Computed values

We ran vdW-DF-cx on BP [P6₃/mmc] and found that its unit-cell volume (4 atoms) is 63.77 Å³ and its volume per atom is 15.94 Å³.